According to r²SCAN, IrPtCu$_2$ (space group R$\bar{3}$m, No. 166) has an Ir 5d orbital occupancy per atom of 8.0, an iridium 5d band centre (filled states only, Fermi level at zero) of -3.23 eV, a Pt 5d orbital occupancy per atom of 9.1, a platinum 5d band centre (filled states only, Fermi level at zero) of -3.62 eV, a Cu 3d orbital occupancy per atom of 9.7 and a copper 3d band centre (filled states only, Fermi level at zero) of -2.61 eV.